DFT results

When VNi3Rh [Cm, #8] is calculated with DFT (r2SCAN), the unit cell volume (10 atoms) is 116.2 Å³ and the volume per atom is 11.62 Å³.

When NaAlSiSe4 [I-4] is calculated with SCAN, the unit cell volume is 363.7 Å³ and the number of atoms in the cell is 14.

When ScCo2Si2 [I4/mmm] is calculated with DFT (r2SCAN), the unit cell volume (10 atoms) is 133.9 Å³ and the volume per atom is 13.39 Å³.

We ran DFT (r2SCAN) on KTeO2F [Cc, #9] and found that its unit cell volume (Z = 4) is 373.8 Å³.

When Al4P2AsSb [R3m] is calculated with DFT (r2SCAN), the unit cell volume (hexagonal axes, 24 atoms) is 555.8 Å³.

We ran DFT (r2SCAN) on TaNbSi2N6 [P21/c] and found that its unit cell volume (80 atoms) is 946.4 Å³.

We ran DFT (PBE) on Pb6HgZnSe8 [P2/m, #10] and found that its unit cell volume is 472.0 Å³, its number of formula units Z is 1 and its volume per atom is 29.50 Å³.

We ran r2SCAN+rVV10 on GaAsHBr [P3m1, #156] and found that its unit cell volume is 90.00 Å³ and its number of atoms in the cell is 4.

When La2Rh3IrGa4 [P-4m2, #115] is calculated with DFT (r2SCAN), the unit cell volume (10 atoms) is 188.5 Å³ and the volume per atom is 18.85 Å³.

When monoclinic YNbO4 is calculated with SevenNet-0 (machine-learned potential), the unit cell volume (Z = 4) is 306.8 Å³.

When KRbCdSnCl6 [R3, #146] is calculated with r2SCAN+rVV10, the unit cell volume (hexagonal axes, Z = 3) is 877.5 Å³ and the volume per atom is 29.25 Å³.

We ran DFT (r2SCAN) on lambda-LaBO3 and found that its unit cell volume is 248.0 Å³ and its number of atoms in the cell is 20.

We ran r2SCAN+rVV10 on C3H5N5 [P21/c, #14] and found that its unit cell volume is 438.9 Å³ and its number of atoms in the cell is 52.

When ZrO2 [P42/nmc] is calculated with r2SCAN+rVV10, the unit cell volume (Z = 2) is 67.17 Å³.

When ZnSnO2 [Pm, #6] is calculated with DFT (PBE), the unit cell volume (12 atoms) is 190.5 Å³ and the volume per atom is 15.87 Å³.

We ran r2SCAN+D3(BJ) on TiPt2S6 [R-3, #148] and found that its unit cell volume (hexagonal axes, 27 atoms) is 519.4 Å³.